Computed values

threefold vacancy beside Nb and Sr in HfO2 at Δμ(O) = −2 eV was studied in r2SCAN (Freysoldt), where its correlation energy (U) equals 0.527 eV and its binding energy E_b equals 2.25 eV.